{"compound": "Mg2Ti4CN", "space_group": "P-3m1, No. 164", "system": "[0001] axis strained uniaxially by -2%", "method": "DFT-PBEsol", "average DOS within approximately ±0.2 eV of the Fermi level [states/eV per atom]": 0.703, "ΔE vs. the undeformed cell [meV/atom]": 3.720, "applied uniaxial stress (σ > 0 for tension) [GPa]": -4.052}
{"compound": "ordered SnS1.5Te0.5", "space_group": "Pm, No. 6", "method": "rVV10", "average DOS within approximately ±0.2 eV of the Fermi level [states/eV per atom]": 0.230}
{"compound": "TiNi6Ga", "space_group": "P4/mmm, No. 123", "method": "HLE17", "average DOS within approximately ±0.2 eV of the Fermi level [states/eV per atom]": 0.567}
{"compound": "La3LuIn4", "space_group": "P4/mmm, No. 123", "method": "WC", "average DOS within approximately ±0.2 eV of the Fermi level [states/eV per atom]": 0.613}
{"compound": "BaPbCoGe2", "space_group": "I4mm, No. 107", "system": "keeping the BaPbRhGe2 lattice", "method": "LDA (VWN)", "average DOS within approximately ±0.2 eV of the Fermi level [states/eV per atom]": 0.635}
{"compound": "β-molybdenum monoboride", "space_group": "Cmcm, No. 63", "system": "+3.6% isotropic strain within the (100) plane", "method": "HSEsol", "average DOS within approximately ±0.2 eV of the Fermi level [states/eV per atom]": 0.365, "avg. Fermi velocity v_F [10⁵ m/s]": 7.031, "ΔE vs. the undeformed cell [meV/atom]": 53.12, "average in-plane stress (σ_xx + σ_yy)/2 (tensile > 0) [GPa]": 22.46}
{"compound": "Mn2Rh3Sb", "space_group": "P-3m1, No. 164", "system": "+3% isotropic strain within the (0001) plane", "method": "DFT-HSE06", "average DOS within approximately ±0.2 eV of the Fermi level [states/eV per atom]": 0.234, "near-E_F spin polarization [%]": 64.19, "largest on-site spin moment [Bohr magnetons]": 4.230}
{"compound": "AlScPt2Ga2", "space_group": "P-3m1, No. 164", "system": "keeping the MgScPt2Ga2 lattice", "method": "DFT-r2SCAN", "average DOS within approximately ±0.2 eV of the Fermi level [states/eV per atom]": 0.392}